First-principles data

DFT-PBEsol predicts that B3 BeS (-1% biaxial strain in the (111) plane) (remark: without LO-TO splitting) has a top zone-centre optical mode of 592 cm^-1. DFT-PBEsol gives GaAl2N3 in Immm, #71 (at 6 GPa) (remark: without LO-TO splitting) a top zone-centre optical mode of 665 cm^-1. SevenNet-l3i5 (machine-learned potential) predicts that IrAl2BiO8 in Cmmm, #65 (remark: without LO-TO splitting) has a top zone-centre optical mode of 733 cm^-1. EAM (force field) gives Ti2Ni in I4/mmm, #139 (-1.2% biaxial strain in the (001) plane) (remark: without LO-TO splitting) a top zone-centre optical mode of 270 cm^-1. r2SCAN+rVV10 predicts that Sn7Te10 in R-3m, #166 (remark: without LO-TO splitting) has a top zone-centre optical mode of 169 cm^-1. DFT-r2SCAN gives Ca6PtO8 in Fm-3m, #225 (remark: without LO-TO splitting) a top zone-centre optical mode of 527 cm^-1. DFT-r2SCAN gives AgAl2AsTe2 in I-4m2, #119 (remark: without LO-TO splitting) a top zone-centre optical mode of 368 cm^-1. PET-OMat-S (machine-learned potential) gives ordered Cd0.5Hg0.5Be2S3 in P3m1, #156 (remark: without LO-TO splitting) a top zone-centre optical mode of 629 cm^-1. DFT-PBEsol gives CaInF6 in Fm-3m, #225 (remark: without LO-TO splitting) a top zone-centre optical mode of 526 cm^-1. vdW-DF-cx gives 2H-NbSe2 in P63/mmc (remark: without LO-TO splitting) a top zone-centre optical mode of 295 cm^-1. PET-OMat-S (machine-learned potential) gives TaZr4Zn3 in P4/mmm, #123 (remark: without LO-TO splitting) a top zone-centre optical mode of 190 cm^-1. DFT-PBEsol gives ordered CdS0.8Se0.2 in Cm, #8 (remark: without LO-TO splitting) a top zone-centre optical mode of 291 cm^-1. SevenNet-l3i5 (machine-learned potential) gives NiSn6Bi in C2/m, #12 (remark: without LO-TO splitting) a top zone-centre optical mode of 218 cm^-1. PET-OMat-S (machine-learned potential) predicts that BaAgZn6 in P4/mmm, #123 (remark: without LO-TO splitting) has a top zone-centre optical mode of 169 cm^-1. DFT-PBEsol predicts that Bi4O4TeS in Cmmm, #65 (remark: without LO-TO splitting) has a top zone-centre optical mode of 461 cm^-1. EAM (force field) gives CoAg2Cu in P4/mmm, #123 (remark: without LO-TO splitting) a top zone-centre optical mode of 225 cm^-1.